First-principles data

Compound  Space group  System  Theory  Remark  Result  experiment
Ba3Pd2Zn4  C2/m  -  r2SCAN  metallic, and in good metals electrons carry most of the heat  K/G 3.54; P-wave velocity V_P 2.97 km s⁻¹; S-wave velocity V_S 1.35 km s⁻¹; mean sound velocity v_m 1.52 km s⁻¹; θ_D 150 K; minimum phonon thermal conductivity 0.35 W/mK  -
Y contact to InGaAs₂(001)  -  -  r2SCAN  -  specific interface energy γ_i -3.45 J/m²  -
silicon disulfide  C2, no. 5  -  r2SCAN+rVV10  -  ΔE_hull 75 meV/atom; E_coh 4.33 eV atom⁻¹; density ρ 2.01 g cm⁻³  SiS2 (Ibam): cohesive energy 4.21 eV per atom (heats of formation), density 2020 kg/m³, or 2.02 g/cm³ (298 K)
LiMn₃N  Pm-3m, no. 221  -  r2SCAN  -  net spin moment 0.0 Bohr magnetons per atom  -
ordered Mg₀.₈Zn₀.₂Se  R3m, no. 160  -  r2SCAN+rVV10  -  K/G 2.86; P-wave velocity V_P 4.63 km s⁻¹; S-wave velocity V_S 2.26 km s⁻¹; mean sound velocity v_m 2.54 km s⁻¹; θ_D 257 K; minimum phonon thermal conductivity 0.59 W/mK  -
KNpTaO₆  Imma, no. 74  -  r2SCAN  -  net spin moment 0.0 Bohr magnetons per atom  -
lithium hexachloroiridate(IV)  R-3, no. 148  two-dimensional (2D) nanosheet, 2 layers thick  HSE06  doubtful  calculated E_g 1.0 eV  -
Ta₂WBe₂  P4/mbm, no. 127  -  r2SCAN  -  resistivity × MFP, worst axis 16.3 ×10⁻¹⁶ Ω m²  -
LiAgGa₂Po₄  I-4, no. 82  -  HSE06+D3  -  E_form -0.3 eV atom⁻¹  -
Nb₇Co  Im-3m, no. 229  -  r2SCAN+rVV10  -  calculated E_g 0.0 eV  -
Ag₂TeCl₆  R-3, no. 148  -  r2SCAN+rVV10  -  average second-order on-site IFC of Ag atoms 36 N/m; average second-order on-site IFC of Te atoms 191 N/m; average second-order on-site IFC of Cl atoms 57 N/m  -
YSc3GaN5  R3m  -  PET-OMat-S (machine-learned potential)  -  mean atomic volume 12 Å^3/atom  -
BiSc₆Se₄  Cmcm, no. 63  -  r2SCAN  -  d_NN(Sc–Se) 2.59 Å; d_NN(Bi–Sc) 2.96 Å  -
Ti(10-11)/CaTa₄O₁₁(11-20) Schottky contact  -  -  r2SCAN+rVV10 with HSE06 band edges  this method failed a lab check: a barrier's change between two metals on one substrate  Schottky barrier to the conduction band 0.510 eV; Schottky barrier to the valence band 4.44 eV  -
Hf₄MnRu₃  P4/mmm, no. 123  -  r2SCAN + SOC  -  orbital moment of Mn for a-axis magnetisation 0.007 μB  -
MgO(100) on top of InN(11-20)  -  -  r2SCAN+rVV10 with dielectric-dependent hybrid r2SCAN band edges  this method missed its lab check  hole barrier from MgO into InN -2.09 eV; electron barrier from InN into MgO 5.91 eV  the interface of MgO with InN: valence band offset 1.59 eV (in size, MgO(111) on InN, photoemission), conduction band offset 5.54 eV (in size, MgO(111) on InN, photoemission)